First-principles data

HISS gives L12 AlTi₃ in Pm-3m (remark: doubtful) a Fermi velocity averaged over the Fermi surface of 3.507 10⁵ m/s.
HSE06 gives MgZr3 in I4/mmm (+1.5% biaxial strain in the (001) plane) (remark: doubtful) a Fermi velocity averaged over the Fermi surface of 2.697 10⁵ m/s.